With r²SCAN, we obtain for hexagonal Ti2NiAl3 (P63/mmc) a mean Bader charge (Ti) of 1.07 e, a mean Bader charge (Ni) of -3.01 e and a mean Bader charge (Al) of 0.29 e.
With r2SCAN+U, we obtain for monoclinic Li4CoPtO6 (C2) a mean Bader charge (Li) of 0.90 e, a mean Bader charge (Co) of 1.65 e, a mean Bader charge (Pt) of 1.56 e and a mean Bader charge (O) of -1.14 e.
Calculations on monoclinic Cu2TiF8 (C2/m) with r2SCAN+U+rVV10 yield a mean Bader charge (Cu) of 1.46 e, a mean Bader charge (Ti) of 2.60 e and a mean Bader charge (F) of -0.69 e.
Calculations on stannite-type Cu2MnGeTe4 with r2SCAN+rVV10 yield a mean Bader charge (Cu) of 0.21 e, a mean Bader charge (Mn) of 0.94 e, a mean Bader charge (Ge) of 0.43 e and a mean Bader charge (Te) of -0.44 e.
Calculations on hexagonal Ba2PdAuSb2 (P-6m2) with r2SCAN+rVV10 yield a mean Bader charge (Ba) of 1.34 e, a mean Bader charge (Pd) of -0.72 e, a mean Bader charge (Au) of -0.82 e and a mean Bader charge (Sb) of -0.57 e.
With r2SCAN+U, we obtain for ZnNi7Fe16O32 (P1) a mean Bader charge (Zn) of 1.34 e, a mean Bader charge (Ni) of 1.32 e, a mean Bader charge (Fe) of 1.88 e and a mean Bader charge (O) of -1.27 e.
With r²SCAN, we obtain for orthorhombic Pt6Cu5Al (Cmmm) a mean Bader charge (Pt) of -0.69 e, a mean Bader charge (Cu) of 0.38 e and a mean Bader charge (Al) of 2.21 e.
With r²SCAN, we obtain for tetragonal ZrTiMoRh (P4mm) a mean Bader charge (Zr) of 1.31 e, a mean Bader charge (Ti) of 1.25 e, a mean Bader charge (Mo) of -1.09 e and a mean Bader charge (Rh) of -1.48 e.